With AM05, we obtain for Heusler Co2TiSn in Fm-3m a unit cell volume of 215.7 Å³ and a number of atoms in the cell of 16. Calculations on rhombohedral BaPt₄ in R3̄m with revTPSS yield a unit cell volume (hexagonal axes, 90 atoms) of 1734 Å³. Calculations on CaCu4Bi2 in R-3m with r2SCAN yield a unit cell volume (hexagonal axes) of 409.6 Å³ and a number of atoms in the cell of 21. Calculations on SnSe2 in Fd-3m with PBEsol yield a unit cell volume (Z = 16) of 1269 Å³ and a volume per atom of 26.44 Å³. With PBEsol, we obtain for GeO2 in P63/mmc a unit cell volume (Z = 4) of 250.1 Å³. With r2SCAN, we obtain for cubic Li₂CdIn in F4̄3m a unit cell volume (16 atoms) of 303.0 Å³. With PBE+U, we obtain for MnInFeO4 in Imma a unit cell volume (Z = 4) of 352.8 Å³. With HSE06, we obtain for MoRh6Si in P4/mmm a unit cell volume (8 atoms) of 107.5 Å³. With PBEsol, we obtain for ZrFe24Ni23 in Fmmm a unit cell volume of 2106 Å³ and a number of formula units Z of 4. Calculations on BaInP in Pnma with r2SCAN yield a unit cell volume of 364.2 Å³ and a number of formula units Z of 4. Calculations on rhombohedral In₃Ga₃AlP₇ in R3m with PET-MAD-S 1.6 (machine-learned potential) yield a unit cell volume (hexagonal axes) of 948.2 Å³ and a number of formula units Z of 3. Calculations on cubic Ag₈BC₃ in Pm3̄m with mBEEF yield a unit cell volume of 175.5 Å³ and a number of formula units Z of 1. Calculations on Nb2NiTe5 in Cmcm with r2SCAN+rVV10 yield a unit cell volume of 857.9 Å³ and a number of formula units Z of 4. With HSE06, we obtain for tetragonal PbAg₂Se₂ in I4/mmm a unit cell volume of 232.8 Å³ and a number of formula units Z of 2. With SevenNet-l3i5 (machine-learned potential), we obtain for orthorhombic TaNi₃ in Pmmn a unit cell volume of 98.46 Å³ and a number of formula units Z of 2. Calculations on BaW2O6 in C2/m with r2SCAN+U yield a unit cell volume of 281.9 Å³ and a number of formula units Z of 2.